Simulation summary

With r²SCAN, we obtain for Zr4Zn2O (C2/m, #12) a phonon entropy at 50 K of 19.6 J/(mol K), a phonon entropy at 100 K of 70.7 J/(mol K), a phonon entropy at 200 K of 159.6 J/(mol K), a phonon entropy at 298 K of 221.9 J/(mol K), a phonon entropy at 600 K of 338.1 J/(mol K) and a phonon entropy at 1000 K of 426.3 J/(mol K).